Simulation summary

In4AlP5 (Imm2); MS-PBEl; ΔHf -0.31 eV per atom
Pt9NiCr2 (P4/mmm); r2SCAN meta-GGA; density of states at the Fermi level with spin-orbit coupling 1.20 per eV per atom; cohesive energy including spin-orbit coupling 5.06 eV per atom
Ba3CoRu2O9 (P-3m1), at 300 K; r²SCAN+U; median MFP of heat-carrying phonons 37 nm; median group velocity vg of the heat carriers 3.0 km/s; median τph (heat carriers) 11 ps
La on ZnS(110); r2SCAN meta-GGA; interfacial energy per unit area (γ_int) -4.86 J/m²
InAlO3 (Pnma); r2SCAN meta-GGA; shear modulus G 118 GPa; Young's modulus E 300 GPa
Sn2InPd9 (P4/mmm); SevenNet-0 (machine-learned potential); ΔHf -0.48 eV per atom
Al2InPd3 (P4/mmm); r2SCAN meta-GGA; 11 component of the elastic stiffness tensor in Voigt notation 199 GPa; 12 component of the elastic stiffness tensor in Voigt notation 143 GPa; 13 component of the elastic stiffness tensor in Voigt notation 116 GPa; 33 component of the elastic stiffness tensor in Voigt notation 214 GPa; 44 component of the elastic stiffness tensor in Voigt notation 63.6 GPa; 66 component of the elastic stiffness tensor in Voigt notation 72.5 GPa
ReCsOF6 (P2_1/c); r²SCAN shifted to the HSE06 gap; long-wavelength limit of the optical refractive index n∞ 1.65; ion-clamped dielectric constant 2.71; 589 nm refractive index 1.67; long-wavelength birefringence 0.138; refractive-index anisotropy at 589 nm 0.153; Abbe no. 38
Fe5Co3PdNi (P4mm); HSE06 hybrid DFT (remark: doubtful: it includes the strain energy of another functional's geometry); ΔHf -0.27 eV per atom
francisite-type BiCu3O8Se2I; r²SCAN+rVV10; calculated V(∂Eg^dir/∂V) -0.22 eV; d(log moment)/d(log volume) 0.07; bulk modulus 60.8 GPa
Sc5ZrAg4 (P4/mmm); r2SCAN meta-GGA; closest Sc–Ag contact distance 2.94 angstrom; closest Sc–Zr contact distance 3.20 angstrom
In3P2As (C2/m); GGA-PBEsol; V/N 26.5 Å³ per atom
TiMgF5 (C2/c); r²SCAN+U; ΔHf -3.71 eV per atom
Ra4RbO5 (C2/m); HSE06 hybrid DFT; calculated band gap in one spin channel 3.95 eV
AuPd2W (P4/mmm); r2SCAN meta-GGA; C_abs/V of a small sphere in water (400–700 nm) 12 μm²/μm³; C_abs/V of a small sphere in water (700–1350 nm) 4.3 μm²/μm³
CuRh2Ta (Pmmm); MACE-MPA-0 (machine-learned potential); Voigt–Reuss–Hill shear modulus 48.94 GPa; modulus of elasticity (Hill average) 136.6 GPa; ν (Hill average) 0.396; longitudinal wave velocity of the polycrystalline aggregate 4.713 km/s; S-wave velocity of the polycrystalline material 1.957 km/s; elastic-constant Debye temperature TD 269.5 K